[DFT (r2SCAN)] Ba2Mg6N6Sr (#162): volume = 15.3 Å³ per atom
[DFT-PBEsol] CuHf (#221) (remark: doubtful): volume = 16.3 Å³ per atom
[DFT (r2SCAN)] CoGa3Ni (#156): volume = 13.5 Å³ per atom
[DFT (r2SCAN)] V2Mn3CoGa2 (R3m) (remark: doubtful): volume = 13.4 Å³ per atom